DFT results

Task: estimate the r2SCAN result for La₈CoIr₂ (space group C2/m).
Answer: La 5d partial density of states at the Fermi level per eV per La atom 0.79, La 4f partial density of states at the Fermi level per eV per La atom 0.081, Co 3d partial density of states at the Fermi level per eV per Co atom 0.42 and Ir 5d partial density of states at the Fermi level per eV per Ir atom 0.12